{"formula": "junction in Si obtained by diffusing As for 0.02 s at 1250 °C from a 20 nm surface layer at 1×10²¹ cm⁻³ into a substrate with 1×10¹⁸ cm⁻³ B", "xc": "VASP (r2SCAN) with the Fermi model", "dopant drive-in [nm]": 10.2, "resistance per square [Ω/sq]": 266, "slope of the dopant profile at the junction [nm/decade]": 1.31, "electrically active surface concentration [10¹⁹ cm⁻³]": 19.3}